Simulation summary

According to r2SCAN+rVV10, orthorhombic PbCsBr<sub>3</sub> has a mean on site force constant (Cs) of 27 N/m, a mean on site force constant (Pb) of 64 N/m and a mean on site force constant (Br) of 37 N/m.
At the r2SCAN with HSE06 band edges level, Sn on In's site in In2S3 in R-3c (in the growth that favours it most) shows a formation energy with Fermi level at valence band top (charge +1) of -1.27 eV and a formation energy with Fermi level at valence band top (charge 0) of 0.12 eV.
At the r²SCAN level, the (001) surface of BaBi2S4 in Pnma shows a surface energy of 0.46 J/m².
According to r²SCAN, Cd<sub>4</sub>HfSc<sub>3</sub> in P4/mmm (lattice fixed to that of Sc<sub>3</sub>HfZn<sub>4</sub>) has a shear modulus (Hill average) of 51.27 GPa, a Young's modulus (Hill average) of 138.9 GPa, an elastic constant C11 of 183.3 GPa, an elastic constant C12 of 146.6 GPa, an elastic constant C13 of 147.7 GPa and an elastic constant C33 of 180.5 GPa.